Calculated properties

r2SCAN meta-GGA gives rhombohedral ClO3Tl in R3m a lowest optical phonon at the zone centre (negative if imaginary) of 58.31 cm⁻¹.
r2SCAN meta-GGA predicts that tetragonal VFe2Zn intermetallic in P4/mmm has a plasma frequency of 2.39 eV, a rms Fermi velocity of 2.20 ×10⁵ m/s, a resistivity times mean free path of 25.5 ×10⁻¹⁶ Ω m², a lowest plasma frequency of 1.00 eV, a highest plasma frequency of 2.84 eV and a resistivity times mean free path along best axis of 18.0 ×10⁻¹⁶ Ω m².
r²SCAN+rVV10 gives triclinic potassium neptunium plutonium bromide (K2NpPuBr8) in P-1 a magnetisation of 0.24 T.
r2SCAN meta-GGA predicts that orthorhombic Sc4RuGa3 intermetallic in Pmm2 has a mean Bader basin volume (Sc) of 12.2 Å³, a mean Bader basin volume (Ru) of 27.4 Å³ and a mean Bader basin volume (Ga) of 25.1 Å³.